Simulation summary

* Mg6Sn2Ge [Immm, no. 71]: r2SCAN with spin–orbit coupling SO split-off energy 0.39 eV, valence-band spin-splitting energy 0.00 meV, k-linear spin-splitting coefficient of the valence band 0.00 eV Å, spin-splitting energy ΔE (CB) 0.00 meV, linear spin-splitting coefficient of the conduction band 0.00 eV Å
* ordered Li2Se0.5S0.5 [I4_1/amd, no. 141]: r2SCAN with spin–orbit coupling SO split-off energy 0.25 eV, valence-band spin-splitting energy 0.00 meV, k-linear spin-splitting coefficient of the valence band 0.00 eV Å, spin-splitting energy ΔE (CB) 0.00 meV, linear spin-splitting coefficient of the conduction band 0.00 eV Å
* Li2Sc2ZrS6 [C2/m]: r2SCAN with spin–orbit coupling SO split-off energy 0.10 eV, valence-band spin-splitting energy 0.00 meV, k-linear spin-splitting coefficient of the valence band 0.00 eV Å, spin-splitting energy ΔE (CB) 0.00 meV, linear spin-splitting coefficient of the conduction band 0.00 eV Å
* CuCo4AlSe8 [F-43m, no. 216]: r2SCAN with spin–orbit coupling SO split-off energy 0.38 eV, valence-band spin-splitting energy 0.00 meV, spin-splitting energy ΔE (CB) 0.00 meV
* SrCaZnAs2 [Cmc2_1, no. 36]: r2SCAN with spin–orbit coupling SO split-off energy 0.26 eV, valence-band spin-splitting energy 7 meV, k-linear spin-splitting coefficient of the valence band 0.32 eV Å, spin-splitting energy ΔE (CB) 0.00 meV, linear spin-splitting coefficient of the conduction band 0.05 eV Å